DFT results

| compound | symmetry | case | theory | bulk modulus K [GPa] |
|---|---|---|---|---|
| Ba₃LaAlGeO₈ | Pc | - | r²SCAN | 82 |
| Zr-Co-Ni-Pd compound Zr$_{4}$Co$_{4}$NiPd | Pmmm, #47 | (1+1) SL | PET-OMat-S (machine-learned potential) | 153 |
| Ca2Rh3Si5 | C2/c | - | r²SCAN | 135 |
| Co$_{2}$VSi$_{2}$ (cobalt vanadium silicide) | I4/mmm, #139 | - | GGA-PBEsol | 205 |
| MgInF$_{6}$ (magnesium indium fluoride) | Fm-3m, #225 | - | DFT-LDA | 75 |
| BaBeAsH | P3m1, #156 | - | SevenNet-l3i5 (machine-learned potential) | 57 |
| Cd3Hg3SeTe5 | Cm | - | MACE-MPA-0 (machine-learned potential) | 35 |
| Mn-Cu compound MnCu$_{4}$ | I4/m, #87 | - | r²SCAN | 143 |